{"compound": "FrAg(NO3)2", "space_group": "C2/m", "method": "r2SCAN", "E_hull [meV atom⁻¹]": 0.0, "crystal density [g cm⁻³]": 4.66, "formation energy with SOC [eV per atom]": -0.675}
{"compound": "WSb2O6(1-10)", "space_group": "P-1", "method": "r2SCAN", "surface ionization potential [eV]": 6.63}
{"compound": "YTaPt6", "space_group": "P4/mmm", "system": "interstitial selenium atom (Se_i)", "method": "r2SCAN", "volume change on inserting one Se atom [Å^3]": 31.6, "M_tot(host cell + one Se atom) − M_tot(host cell) [μ_B]": 0.00}
{"compound": "RbNaCa2Cl6", "space_group": "R3", "method": "r2SCAN+rVV10", "number of electrons in occupied 4p states per Rb atom": 6.0, "DOS-weighted average of E − E_VBM over occupied Rb 4p states [eV]": -8.20, "number of electrons in occupied 3p states per Cl atom": 5.8, "DOS-weighted average of E − E_VBM over occupied Cl 3p states [eV]": -0.92}
{"compound": "IrAsSe", "space_group": "P213", "method": "r2SCAN", "mean Ir Bader volume [Å^3]": 18.0, "mean As Bader volume [Å^3]": 16.4, "mean Se Bader volume [Å^3]": 18.8}
{"compound": "TiFeIrAl", "space_group": "F-43m", "method": "HSE06", "ion-clamped dielectric constant": 19.3, "refractive index (RI)": 4.39, "Δn": 0.000, "reflectivity below the band gap": 0.396, "electronic polarisability [Å³ per formula unit]": 10.8}
{"compound": "C9H11N3O2S", "space_group": "Cc", "method": "HSE06", "theoretical bandgap energy [eV]": 3.33}
{"compound": "La2CoNiO6", "space_group": "R-3", "system": "+1.2% shear strain between [11-20] and [1-100]", "method": "PBEsol", "remark": "doubtful", "softest optical mode frequency at q = 0 (negative if unstable) [cm-1]": 43.03}
{"compound": "Y4Si5Ge", "space_group": "C2/m", "system": "+1% uniaxial strain along [001], other dimensions held", "method": "MACE-MPA-0 (machine-learned potential)", "E(ε) − E(0) [meV atom⁻¹]": 0.840, "uniaxial stress (+ tensile, − compressive) [GPa]": 1.300}
{"compound": "ZrSeS", "space_group": "Pmn21", "method": "HSE06", "theoretical monolayer bandgap Eg [eV]": 1.30}
{"compound": "Zr2GaN", "space_group": "R3m", "method": "r2SCAN", "imaginary dielectric function ε2 (interband only) at 0.5 eV": 25, "imaginary dielectric function ε2 (interband only) at 0.75 eV": 20, "imaginary dielectric function ε2 (interband only) at 1 eV": 30, "imaginary dielectric function ε2 (interband only) at 1.25 eV": 29, "imaginary dielectric function ε2 (interband only) at 1.5 eV": 23, "imaginary dielectric function ε2 (interband only) at 2 eV": 20}
{"compound": "diamond cubic Si", "system": "boron–antimony defect pair (B_Si–Sb_Si)", "method": "HSE06", "Eb (Fermi energy at the valence band edge, positive = bound) [eV]": 0.56, "Eb (Fermi energy at mid-gap, positive = bound) [eV]": 0.56, "Eb (Fermi energy at the conduction band edge, positive = bound) [eV]": 0.56, "Eb (neutral pair from neutral constituents, positive = bound) [eV]": 1.71}